DFT results

bct tin [I4/mmm, tetragonal]; SevenNet-0 (machine-learned potential); volume of the conventional unit cell 55.88 Å³; number of atoms in the cell 2
Ge3C [P2/m, monoclinic]; DFT (PBE); unit cell volume (8 atoms) 146.4 Å³; volume per atom 18.30 Å³
CdZnSSe [R3m, rhombohedral]; DFT (PBEsol); conventional cell volume (hexagonal axes, 12 atoms) 281.1 Å³
Sc4AgCu [P4/mmm]; DFT (PBEsol); conventional cell volume (6 atoms) 120.4 Å³
Rb2ZnCdOSe2 [Cm, monoclinic]; DFT (r2SCAN); unit-cell volume 359.4 Å³; number of atoms in the cell 14
Hf2Rh3 [I4/mmm, tetragonal]; PET-MAD-S 1.6 (machine-learned potential); volume of the unit cell 166.0 Å³; number of formula units Z 2
VIr5 [Cmmm]; DFT (r2SCAN); unit-cell volume (Z = 2) 167.4 Å³; volume per atom 13.95 Å³
V5Al [Cmmm, orthorhombic]; SevenNet-l3i5 (machine-learned potential); unit cell volume 165.0 Å³; number of formula units Z 2
Cs2BeO2 [I4/mmm, tetragonal]; DFT (r2SCAN); conventional cell volume 244.4 Å³; number of formula units Z 2
InGa3PSb3 [P3m1]; DFT (PBEsol); unit cell volume 222.1 Å³; number of atoms in the cell 8
NaFeS3 [R-3, rhombohedral]; DFT (r2SCAN); unit-cell volume (hexagonal axes) 573.0 Å³; number of formula units Z 6
Ni2CoGa [I4/mmm]; DFT (r2SCAN); cell volume V (8 atoms) 89.76 Å³
In2Al2PAs3 [R3m, rhombohedral]; GFN1-xTB (tight binding); unit-cell volume (hexagonal axes) 572.6 Å³; number of atoms in the cell 24
DyCu4Be [P-6m2, hexagonal]; DFT (r2SCAN); unit cell volume 83.46 Å³; number of atoms in the cell 6; volume per atom 13.91 Å³
NbNi2Al3 [P4/mmm, tetragonal]; WC; unit cell volume 80.16 Å³; number of formula units Z 1
LuNi2Al5 [Immm]; DFT (PBEsol); conventional cell volume (Z = 2) 251.5 Å³
KSbO3 (potassium metaantimonate) [Pnma, orthorhombic]; DFT (PBEsol); volume of the conventional unit cell 249.7 Å³; number of atoms in the cell 20
NbSi2CGe2 [P3m1, trigonal]; PET-MAD-S 1.6 (machine-learned potential); unit-cell volume (6 atoms) 93.75 Å³
Zn3TeO6 (zinc orthotellurate) [R-3, rhombohedral]; DFT (r2SCAN); unit cell volume (hexagonal axes, 60 atoms) 672.6 Å³
Ca2CuSi3 [Fmmm, orthorhombic]; DFT (r2SCAN); unit-cell volume 969.6 Å³; number of atoms in the cell 48
HfNbSi2 [Pmma, orthorhombic]; DFT (r2SCAN); volume of the unit cell 128.7 Å³; number of formula units Z 2
CaNiC [P4_2/mmc, tetragonal]; hybrid DFT (HSE06); volume of the conventional unit cell 94.74 Å³; number of formula units Z 2
Pd2Pt2Cu3 [C2/m]; DFT (r2SCAN); conventional cell volume 191.0 Å³; number of atoms in the cell 14
SrLi2Ni [Cmcm, orthorhombic]; DFT (r2SCAN); conventional cell volume (Z = 4) 358.3 Å³; volume per atom 22.40 Å³
Cs9K3Mn2W4O24 [P1]; r2SCAN+U; volume of the unit cell 897.5 Å³; number of formula units Z 1
Rb2LaNdS4 [P2/m, monoclinic]; r2SCAN+rVV10; cell volume (Z = 1) 237.7 Å³
LiBi4Sb3O14 [C2/c]; DFT (r2SCAN); cell volume V 1183 Å³; number of atoms in the cell 88
Al [Fm-3m]; SCAN; unit cell volume 64.16 Å³; number of atoms in the cell 4
KNbO3 (potassium niobate) [R-3, rhombohedral]; r2SCANh; unit cell volume (hexagonal axes) 453.0 Å³; number of formula units Z 6
Zn2SiO4 (zinc silicate) [I-42m, tetragonal]; mBEEF; unit cell volume 175.8 Å³; number of formula units Z 2
K3RuBr6 [P2_1/c, monoclinic]; r2SCAN+rVV10; conventional cell volume (Z = 2) 626.4 Å³
HfSiO4 (hafnium silicate) [P-4m2, tetragonal]; DFT (PBE); unit cell volume 62.82 Å³; number of atoms in the cell 6; volume per atom 10.47 Å³